r2SCANh run on tetragonal Mg8Hg7ZnSi16As32 (No. 82) finished: unit cell volume (128 atoms) = 2991 Å³, volume per atom = 23.37 Å³
DFT (r2SCAN) run on rhombohedral Ba2Au6ZnAl (No. 166) finished: unit cell volume (hexagonal axes) = 730.2 Å³, number of formula units Z = 3
hybrid DFT (HSE06) run on orthorhombic BeGeN2 (No. 26) finished: volume of the conventional unit cell = 72.96 Å³, number of formula units Z = 2
DFT (r2SCAN) run on orthorhombic NbMo2Cu (No. 40) finished: unit cell volume = 243.2 Å³, number of atoms in the cell = 16, volume per atom = 15.20 Å³
DFT-PBEsol run on cubic MnZn3 (No. 221) (remark: not the ground state) finished: volume of the conventional unit cell (4 atoms) = 52.15 Å³
DFT (r2SCAN) run on OsRuRh8 (P2/m) finished: unit cell volume = 137.3 Å³, number of atoms in the cell = 10
DFT-PBE run on W2MoN3 (P1) finished: cell volume (6 atoms) = 61.80 Å³, volume per atom = 10.30 Å³
r2SCAN+U run on tetragonal CsMnCl4 (No. 127) finished: unit cell volume = 372.6 Å³, number of atoms in the cell = 12
PET-OMat-S (machine-learned potential) run on tetragonal KRh2As2 (No. 139) finished: conventional cell volume = 221.6 Å³, number of formula units Z = 2, volume per atom = 22.16 Å³
DFT-PBEsol run on tetragonal PuIn3 (No. 123) (remark: not the ground state) finished: conventional cell volume (Z = 1) = 95.98 Å³
r2SCAN+rVV10 run on orthorhombic NH4CuPO4·H2O (No. 31) finished: unit cell volume = 231.3 Å³, number of formula units Z = 2, volume per atom = 8.260 Å³
DFT-PBEsol run on rhombohedral CdGeO3 (No. 167) finished: cell volume V (hexagonal axes, Z = 6) = 312.1 Å³